{"compound": "LaNiSb", "space_group": "P6_3mc, No. 186", "method": "r²SCAN", "unscreened plasma frequency [eV]": 2.19, "root-mean-square Fermi velocity [×10⁵ m/s]": 3.74, "ρλ [×10⁻¹⁶ Ω m²]": 41.2, "smallest principal plasma frequency [eV]": 1.32, "largest principal value of ωp [eV]": 2.51, "ρλ along the most favorable axis [×10⁻¹⁶ Ω m²]": 32.5}